When a-Al0.95Si0.05O1.053N0.315 is calculated with r²SCAN+rVV10 (remark: a learned potential made the glass), the harmonic c_V at 500 K is 1.01 J/g·K and the harmonic c_V at 600 K is 1.07 J/g·K.
When Cr5Os (P4/mmm) is calculated with DFT (r2SCAN), the ε_2^inter(3 eV) is 32 and the ε_2^inter(5 eV) is 13.